Task: estimate the r²SCAN result for Mg3AuGa3 in C2/m.
Answer: unscreened plasma energy of free electrons 5.47 eV, least unscreened plasma energy over polarisations 4.06 eV, lowest plasmon 12.82 eV, plasmonic quality −ε1/ε2 at 633 nm 0.15, sunlight absorbed by an opaque piece 30 % and daylight through a 10 nm film 15 %

Task: estimate the r²SCAN result for Ba2Pt5B4 in C2/m.
Answer: unscreened plasma energy of free electrons 3.22 eV, least unscreened plasma energy over polarisations 2.07 eV, sunlight absorbed by an opaque piece 49 %, daylight through a 10 nm film 32 %, width of hyperbolic range 0.25 eV and mean interband ε2 from 800 to 2500 nm 22

Task: estimate the r²SCAN result for SrNi$_{2}$Pt$_{3}$ in P6/mmm.
Answer: unscreened plasma energy of free electrons 3.66 eV, least unscreened plasma energy over polarisations 3.05 eV, plasmonic quality −ε1/ε2 at 633 nm 0.43, sunlight absorbed by an opaque piece 33 %, daylight through a 10 nm film 21 % and width of hyperbolic range 0.00 eV

Q: What does r²SCAN give for NbRuPd$_{2}$ in Pmma?
A: The unscreened plasma energy of free electrons is 4.33 eV, the least unscreened plasma energy over polarisations is 3.28 eV, the lowest plasmon is 9.76 eV, the sunlight absorbed by an opaque piece is 34 %, the daylight through a 10 nm film is 10 % and the width of hyperbolic range is 0.00 eV.

Task: estimate the r²SCAN result for Tb$_{2}$CdGe$_{2}$ in P4/mbm.
Answer: unscreened plasma energy of free electrons 2.94 eV, least unscreened plasma energy over polarisations 2.71 eV, lowest plasmon 14.75 eV, sunlight absorbed by an opaque piece 51 %, daylight through a 10 nm film 21 % and width of hyperbolic range 0.00 eV

Task: estimate the r²SCAN result for BaRh$_{2}$Al$_{9}$ in P6/mmm.
Answer: unscreened plasma energy of free electrons 3.41 eV, least unscreened plasma energy over polarisations 2.91 eV, lowest plasmon 13.67 eV, sunlight absorbed by an opaque piece 45 %, daylight through a 10 nm film 12 % and width of hyperbolic range 0.12 eV

Task: estimate the r²SCAN result for Sr$_{2}$Mg$_{3}$InSn$_{4}$ in P$\bar{4}$m2.
Answer: unscreened plasma energy of free electrons 4.36 eV, least unscreened plasma energy over polarisations 0.47 eV, lowest plasmon 11.55 eV, sunlight absorbed by an opaque piece 44 %, daylight through a 10 nm film 18 % and width of hyperbolic range 0.78 eV

Task: estimate the r²SCAN result for Rh4CuAl3 in R-3m.
Answer: unscreened plasma energy of free electrons 5.01 eV, least unscreened plasma energy over polarisations 4.56 eV, lowest plasmon 20.02 eV, plasmonic quality −ε1/ε2 at 633 nm 0.14, sunlight absorbed by an opaque piece 43 % and daylight through a 10 nm film 29 %

Q: What does r2SCAN+rVV10 give for Y$_{6}$Sb$_{5}$Te in C2/m?
A: The unscreened plasma energy of free electrons is 3.13 eV, the lowest plasmon is 0.81 eV, the width of clear window above plasmon is 0.15 eV, the sunlight absorbed by an opaque piece is 62 %, the daylight through a 10 nm film is 35 % and the width of hyperbolic range is 0.00 eV.

Task: estimate the r²SCAN result for LaMgPt in Pnma.
Answer: unscreened plasma energy of free electrons 3.36 eV, least unscreened plasma energy over polarisations 2.57 eV, lowest plasmon 12.11 eV, plasmonic quality −ε1/ε2 at 633 nm 0.25, sunlight absorbed by an opaque piece 40 % and daylight through a 10 nm film 31 %

Q: What does r²SCAN give for TaPd$_{4}$Cu in C2/m?
A: The unscreened plasma energy of free electrons is 4.15 eV, the least unscreened plasma energy over polarisations is 3.93 eV, the sunlight absorbed by an opaque piece is 43 %, the daylight through a 10 nm film is 17 %, the width of hyperbolic range is 0.00 eV and the mean interband ε2 from 800 to 2500 nm is 31.

Task: estimate the r2SCAN+rVV10 result for BaCuSnAs$_{2}$ in C2/m.
Answer: unscreened plasma energy of free electrons 2.38 eV, least unscreened plasma energy over polarisations 1.85 eV, lowest plasmon 12.70 eV, sunlight absorbed by an opaque piece 59 %, daylight through a 10 nm film 30 % and width of hyperbolic range 0.00 eV